Computed values

[r2SCAN] Zn2TiSnO6 (zinc titanium tin oxide) (R3): cell volume (hexagonal axes) = 326.3 Å³, number of atoms in the cell = 30, volume per atom = 10.88 Å³
[PET-MAD-S 1.6 (machine-learned potential)] SrPtSi (strontium platinum silicide) (P213): volume of the conventional unit cell (Z = 4) = 276.6 Å³
[r2SCAN] Mg32Pt16CuSn15 (Fmm2): unit-cell volume (256 atoms) = 4964 Å³
[r2SCAN+rVV10] Se (Pm-3m): unit cell volume = 22.02 Å³, number of atoms in the cell = 1
[r2SCAN] Co2UN2 (cobalt uranium nitride) (Cmcm): unit-cell volume = 500.8 Å³, number of formula units Z = 8
[HSE12s] Ti2TaSi3 (titanium tantalum silicide) (Pmmm): volume of the conventional unit cell (6 atoms) = 87.53 Å³
[r2SCAN] TbLu3C2F2 (R3m): volume of the conventional unit cell (hexagonal axes, 24 atoms) = 404.4 Å³
[r2SCAN] manganese(III) sulphate (P-1): cell volume V (34 atoms) = 433.8 Å³
[r2SCAN] PbCd4SeTe4 (Fmmm): cell volume = 1135 Å³, number of formula units Z = 4
[r2SCAN+rVV10] Ca2Mg2CuAs3 (calcium magnesium copper arsenide) (P63/mmc): conventional cell volume (16 atoms) = 345.9 Å³
[r2SCAN+D3(BJ)] InSb3Te6 (Pm): unit-cell volume (Z = 1) = 323.8 Å³
[PET-OMat-S (machine-learned potential)] europium diselenide (P4/nmm): unit cell volume = 150.0 Å³, number of formula units Z = 2, volume per atom = 25.00 Å³
[PBE0] LiLuF4 (I41/a): cell volume V (Z = 4) = 278.9 Å³
[PBE+D3(BJ)] 1T-hafnium(IV) selenide: unit cell volume = 72.59 Å³, number of atoms in the cell = 3, volume per atom = 24.20 Å³
[r2SCAN] Li3BiF6 (lithium bismuth fluoride) (Cmc21): unit cell volume (40 atoms) = 417.2 Å³
[TPSSh] half-Heusler NaZnSb (F-43m): conventional cell volume (12 atoms) = 276.9 Å³, volume per atom = 23.07 Å³